niobium diselenide (R-3m, no. 166) was studied in r2SCAN+D3(BJ), where its lowest Γ-point phonon frequency excluding acoustic modes (imaginary reported as negative) equals 144.4 cm-1.

Within r2SCAN meta-GGA, SnSi4C (Imm2, no. 44) (pressure: 12 GPa) is found to have a lowest Γ-point phonon frequency excluding acoustic modes (imaginary reported as negative) of 78.90 cm-1.

Within PET-MAD-S 1.6 (machine-learned potential), Zr2Ti3VO2 (Imm2) is found to have a lowest Γ-point phonon frequency excluding acoustic modes (imaginary reported as negative) of 110.1 cm-1.

BaZn2GaSi (I4mm) was studied in HSE06 hybrid DFT, where its lowest Γ-point phonon frequency excluding acoustic modes (imaginary reported as negative) equals 83.37 cm-1.